Simulation summary

r2SCAN run on B4Co2Nb (Immm) finished: formation energy = -0.48 eV per atom
r2SCAN run on Mg5Pt (Pmma) finished: states at Fermi level with spin-orbit coupling = 0.45 per eV per atom, cohesive energy with spin-orbit coupling = 2.61 eV/atom
HSE06 run on F2OTe (P2_1) finished: computed least direct gap = 5.78 eV, computed band gap with spin-orbit coupling = 5.61 eV, computed least direct gap with spin-orbit coupling = 5.63 eV
r²SCAN+U run on Na2CuMnCl6 (P1) finished: mean spins with what they induce (Cu) = 1 μB, mean spins with what they induce (Mn) = 5 μB
r²SCAN shifted to the HSE06 gap run on F3PdTl (Pm-3m) finished: onset of direct absorption at 10 per μm = 3.84 eV, direct absorption at 589 nm = 0.00 per μm, efficiency of an ideal solar cell 0.5 μm thick by direct absorption = 0.2 %
r²SCAN+rVV10 run on CsCl-type BiTh, (100) face, terminated by a half layer of Bi over Th finished: tensile surface stress averaged over directions = 0.1 N/m
r2SCAN run on orthorhombic In2Mo3O12 finished: mean electron effective mass = 8.50 electron masses
r²SCAN with HSE06 band edges run on crystalline MoTiN2 on amorphous ZrO2 with 2 O/nm² between them (remark: a learned potential made the glass; doubtful) finished: hole barrier = 3.778 eV
r2SCAN run on AuIr2Y3 (P4/mmm) finished: log moment slope with log volume = 2.26, hydrostatic bulk modulus = 118 GPa
HSE06+BSE run on GaVO4 (I-4) finished: median energy of the optical transitions = 6.654 eV
r²SCAN with HSE06 band edges run on Ca2O8Ti3 (C2/m), La(Ca), under the most favorable growth conditions for the defect (remark: further charges may be stable) finished: formation energy with Fermi level at valence band top (charge +1) = -3.60 eV
r2SCAN run on Al7Au4Ca3 (C2/m) finished: elastic constant (C44) = 57.0 GPa, elastic constant (C55) = 31.5 GPa, elastic constant (C66) = 41.9 GPa, elastic constant (C15) = 1.6 GPa, elastic constant (C25) = -10.4 GPa, elastic constant (C35) = 5.7 GPa
HSE06 + SOC run on CoGeS (P21/c), holes finished: highest power factor over relaxation time (with a coefficient of at least 100 microvolt per K, 300 K) = 11 ×10¹⁰ W/(m K² s)
r2SCAN run on Li3S4V (P-43m) finished: volume = 26.1 Å³ per atom
r2SCAN run on GeInLaSn (Pmmm) finished: absorption of a small sphere in water (400 to 700 nm) = 15 μm²/μm³, absorption of a small sphere in water (700 to 1350 nm) = 3.1 μm²/μm³
MACE-MPA-0 (machine-learned potential) run on GeMg4O5 (I4/mmm), at 15 GPa finished: volume = 9.8 Å³ per atom